Computed values

Q: What does r2SCAN meta-GGA give for tetragonal Zr2RuPtSb2 (space group I-42d)?
A: The Pugh's ratio B/G is 2.19, the longitudinal sound velocity vL is 5.05 km/s, the transverse acoustic velocity is 2.69 km/s, the average sound velocity is 3.01 km/s, the θD is 324 K and the κ_min is 0.76 W/(m·K).

Q: What does r2SCAN meta-GGA give for orthorhombic CeRu2Al10 (space group Cmcm) (remark: metallic, and in good metals electrons carry most of the heat)?
A: The Pugh's ratio B/G is 1.40, the longitudinal sound velocity vL is 6.90 km/s, the transverse acoustic velocity is 4.18 km/s, the average sound velocity is 4.62 km/s, the θD is 542 K and the κ_min is 1.3 W/(m·K).

Task: estimate the r2SCAN meta-GGA result for TlEuMo2O8 (space group Pbcn).
Answer: Pugh's ratio B/G 2.53, longitudinal sound velocity vL 3.15 km/s, transverse acoustic velocity 1.60 km/s, average sound velocity 1.80 km/s, θD 211 K and κ_min 0.55 W/(m·K)

Task: estimate the r2SCAN meta-GGA result for monoclinic Ni7Ge3 (space group C2/m) (remark: metallic, and in good metals electrons carry most of the heat).
Answer: Pugh's ratio B/G 3.39, longitudinal sound velocity vL 5.38 km/s, transverse acoustic velocity 2.48 km/s, average sound velocity 2.79 km/s, θD 370 K and κ_min 1.1 W/(m·K)